Crystal, Symmetry, Case, Theory, Calculated bandgap [eV], lab value
GaSb(10-11) slab, "R-3m, no. 166", d_slab = 11.1 Å, hybrid DFT (HSE06), 0.0, "bulk GaSb (cubic, F-43m): band gap 0.72 eV (300 K)"